DFT results

* a-ZnO-GeO$_2$-In$_2$O$_3$-Al$_2$O$_3$ (molar ratio 50.3:29.9:10.2:9.6): r2SCAN with HSE06's shift (remark: a learned potential made the glass) index of refraction at 633 nm 1.907
* a-In$_2$O$_3$-ZnO (36.1 mol% In$_2$O$_3$, balance ZnO): r2SCAN with HSE06's shift (remark: a learned potential made the glass) index of refraction at 633 nm 2.164
* a-ZnO-In$_2$O$_3$ (26.6 mol% In$_2$O$_3$, balance ZnO): r2SCAN with HSE06's shift (remark: a learned potential made the glass) index of refraction at 633 nm 2.174
* a-B$_{0.55}$C$_{0.06}$N$_{0.16}$H$_{0.23}$ (2.103 g/cc): r2SCAN with HSE06's shift (remark: a learned potential made the glass; this method failed a lab check: refractive index) index of refraction at 633 nm 2.683
* a-SnO$_2$-Ga$_2$O$_3$-ZnO (molar ratio 64:16.3:19.8): r2SCAN with HSE06's shift (remark: a learned potential made the glass) index of refraction at 633 nm 2.024
* a-SnO$_2$-ZnO-ZrO$_2$-HfO$_2$ (molar ratio 33:30:23:14): r2SCAN with HSE06's shift (remark: a learned potential made the glass) index of refraction at 633 nm 2.070
* a-ZnO-SnO$_2$-SiO$_2$ (molar ratio 48:32:20): r2SCAN with HSE06's shift (remark: a learned potential made the glass) index of refraction at 633 nm 1.922
* a-SnO$_2$-Ga$_2$O$_3$-In$_2$O$_3$ (19.3 mol% Ga$_2$O$_3$ and 14 mol% In$_2$O$_3$, balance SnO$_2$): r2SCAN with HSE06's shift (remark: a learned potential made the glass) index of refraction at 633 nm 2.049
* a-N$_{13}$Si$_{87}$ (2.263 g/cc): r2SCAN with HSE06's shift (remark: a learned potential made the glass; this method failed a lab check: refractive index) index of refraction at 633 nm 3.996